## Mn5Pd6Zn [Immm]
DFT-r2SCAN results
heat of formation: -0.55 eV per atom